{"formula": "Nb6RuPd", "sg": "Pm-3", "case": "(111) surface, ending in Pd over 3 Nb", "xc": "r²SCAN", "electron work function [eV]": 3.71}
{"formula": "hexagonal AlTi4N3 (10-12) surface", "sg": "P6_3/mmc, #194", "xc": "r²SCAN", "electron work function [eV]": 3.34}
{"formula": "tetragonal Sr2Ir4InSb3 (100) surface", "sg": "P-4m2, #115", "case": "outermost layer SrIr2Sb2, subsurface SrIr2InSb", "xc": "r²SCAN", "electron work function [eV]": 3.83}
{"formula": "cubic MgPd2Sn (331) surface", "sg": "Fm-3m, #225", "xc": "r²SCAN", "electron work function [eV]": 4.05}
{"formula": "tetragonal Pd4S (001) surface", "sg": "P-42_1c, #114", "case": "outermost layer 2 Pd, subsurface 2 Pd", "xc": "r²SCAN", "electron work function [eV]": 4.67}
{"formula": "tetragonal BaPt4Si4 (100) surface", "sg": "I4/m, #87", "case": "outermost layer a half layer of Ba, subsurface 2 Si", "xc": "r²SCAN", "electron work function [eV]": 2.93}
{"formula": "tetragonal Ru2TiSb (112) surface", "sg": "I4/mmm, #139", "xc": "r2SCAN+rVV10", "electron work function [eV]": 4.23}
{"formula": "orthorhombic HoPdGa (101) surface", "sg": "Pnma, #62", "case": "outermost layer HoPd, subsurface Ho", "xc": "r²SCAN", "electron work function [eV]": 3.33}
{"formula": "trigonal Cs6HgO2 (2-1-11) surface", "sg": "P-31m, #162", "xc": "r2SCAN+rVV10", "electron work function [eV]": 1.75}
{"formula": "Sb3Se4", "sg": "C2/m", "case": "(20-1) surface, ending in Se over Sb, Se and Sb", "xc": "r2SCAN+rVV10", "electron work function [eV]": 4.33}
{"formula": "MgAgBi", "case": "(110)-oriented film, ~12 Å thick, outermost Ag replaced by Au", "xc": "r²SCAN", "electron work function [eV]": 4.06}
{"formula": "ReCo8", "sg": "I4/mmm", "case": "(301) surface", "xc": "r²SCAN", "electron work function [eV]": 5.07}
{"formula": "PrAu2In4", "sg": "Pnma", "case": "(101) surface", "xc": "r²SCAN", "electron work function [eV]": 3.68}
{"formula": "tetragonal Ba9In4N (110) surface", "sg": "I4/m, #87", "case": "outermost layer Ba, subsurface In", "xc": "r²SCAN", "electron work function [eV]": 2.10}
{"formula": "rhombohedral BaCu2Al (10-10) surface", "sg": "R-3m, #166", "case": "t_film = 3.7 Å", "xc": "HSEsol", "electron work function [eV]": 3.51}
{"formula": "rhombohedral Zr6AlO (0001) surface", "sg": "R-3, #148", "xc": "r²SCAN", "electron work function [eV]": 4.14}
{"formula": "perovskite LiNiH3 (110) surface", "case": "outermost layer 2 H, subsurface LiNiH", "xc": "r²SCAN", "electron work function [eV]": 4.77}
{"formula": "tetragonal CaIrCoSi2 (100) surface", "sg": "I-4m2, #119", "case": "t_film = 7.9 Å", "xc": "r²SCAN", "electron work function [eV]": 4.19}
{"formula": "trigonal La6Co2Pd (11-20) surface", "sg": "P-31m, #162", "case": "t_film = 13.9 Å", "xc": "r²SCAN", "electron work function [eV]": 2.61}
{"formula": "cubic Co (211) surface", "sg": "Fm-3m, #225", "experiment": "Co (fcc, Fm-3m): work function 5 eV", "xc": "r²SCAN", "electron work function [eV]": 4.61}
{"formula": "cubic Ba2TiIrO6 (111) surface", "sg": "Fm-3m, #225", "case": "outermost layer a half layer of Ir, subsurface BaO3", "xc": "r²SCAN", "electron work function [eV]": 3.78}
{"formula": "rhombohedral FeIr2Pd (11-20) surface", "sg": "R3m, #160", "case": "t_film = 5.4 Å", "xc": "HSE", "remark": "doubtful", "electron work function [eV]": 4.79}
{"formula": "rhombohedral LaMg2Al9 (10-11) surface", "sg": "R-3m, #166", "case": "outermost layer a half layer of La, subsurface Al", "xc": "r²SCAN", "electron work function [eV]": 3.45}
{"formula": "orthorhombic SrCaPd2Sn4 (100) surface", "sg": "Amm2, #38", "case": "outermost layer a half layer of Sn, subsurface CaPd", "xc": "r²SCAN", "electron work function [eV]": 3.92}
{"formula": "tetragonal Ba2Mn3As2O2 (112) surface", "sg": "I4/mmm, #139", "case": "outermost layer a half layer of Mn, subsurface Ba", "xc": "r²SCAN", "electron work function [eV]": 2.40}
{"formula": "Sc8C2N3", "sg": "C2/m", "case": "(001) surface", "xc": "r²SCAN", "electron work function [eV]": 4.33}
{"formula": "Ta4GeB", "sg": "P4/mcc", "case": "(211) surface", "xc": "r²SCAN", "electron work function [eV]": 4.41}
{"formula": "tetragonal La2MgIn8 (100) surface", "sg": "P4/mmm, #123", "case": "outermost layer La2MgIn3, subsurface 5 In", "xc": "r²SCAN", "electron work function [eV]": 3.30}
{"formula": "tetragonal NbIr (112) surface", "sg": "P4/mmm, #123", "xc": "GGA-PBEsol", "electron work function [eV]": 4.02}
{"formula": "Sc5Rh", "sg": "C2/m", "case": "(101) surface", "xc": "r²SCAN", "electron work function [eV]": 3.55}
{"formula": "orthorhombic FePt5 (151) surface", "sg": "Cmmm, #65", "xc": "r²SCAN", "electron work function [eV]": 5.28}
{"formula": "tetragonal MgHf2Zn3 (101) surface", "sg": "P4/mmm, #123", "case": "outermost layer HfZn, subsurface MgZn", "xc": "r²SCAN", "electron work function [eV]": 3.80}